Computed values

monoclinic CdScO(AsO4) (C2/c)
functional: DFT (r2SCAN)
conduction-band effective mass: 0.43 m₀

tetragonal AuInTe2 (I-42m), holes
functional: HSE06 + SOC
peak τ-scaled power factor σS²/τ at 300 K: 17 ×10¹⁰ W/(m K² s)
peak τ-scaled power factor σS²/τ at 600 K: 34 ×10¹⁰ W/(m K² s)
peak τ-scaled power factor σS²/τ at 900 K: 43 ×10¹⁰ W/(m K² s)

alpha-calcium tetrahydroborate (Fddd)
functional: DFT (r2SCAN)
average atomic basin volume of calcium from Bader analysis: 12.9 Å3
average atomic basin volume of boron from Bader analysis: 3.7 Å3
average atomic basin volume of hydrogen from Bader analysis: 10.1 Å3

cubic Zn4OS3 (P-43m)
functional: DFT (r2SCAN)
ΔE_f: -1.1 eV atom⁻¹

tetragonal Sc2MgGa (P4/mmm)
functional: DFT (r2SCAN)
bulk elastic modulus: 66 GPa

rhombohedral Al4BNAs4 (R3m), on the lattice of Al4BNP4
functional: DFT (r2SCAN)
nearest-neighbor distance averaged over all atoms: 2.118 Å
d_avg (As site to first-shell neighbours): 2.253 Å

orthorhombic NpI3 (neptunium(III) iodide) (Cmcm)
functional: r2SCAN+rVV10
constant-volume specific heat capacity at 298 K: 0.159 J/g·K

tetragonal Zr2Ti2SbAs (I4mm)
functional: DFT (r2SCAN)
ω_p: 3.22 eV
rms electron group velocity at E_F: 3.78 ×10⁵ m/s
resistivity–mean free path product (ρλ): 18.6 ×10⁻¹⁶ Ω m²
minimum plasma frequency: 1.88 eV
max. plasma freq.: 3.72 eV
resistivity–mean free path product along the best axis: 14.1 ×10⁻¹⁶ Ω m²

La2Lu2S4TeSe (C2)
functional: SG4
ΔE_f: -1.9 eV atom⁻¹

tetragonal Ca2GeTe2F2 (P-4m2)
functional: DFT (PBEsol)
remark: without LO-TO splitting
highest optical phonon frequency at Γ: 289 cm⁻¹

orthorhombic BaCuInS3 (Cmcm)
functional: vdW-DF3-opt2
theoretical density: 5.22 g/cm^3
energy above the convex hull of competing phases: 33 meV atom⁻¹

orthorhombic CsCuS4 (P2_12_12_1), at 300 K
functional: r2SCAN+rVV10
a-axis lattice thermal conductivity: 1.3 W/(m K)
κ_L along b: 0.54 W/(m K)
c-axis phonon thermal conductivity k_ph: 0.48 W/(m K)